First-principles data

Crystal & Space group & Theory & Mean electron mass [electron masses] \\
\hline
C15H10Cl2N4O2 & P-1 & r2SCAN+rVV10 & 5.90 \\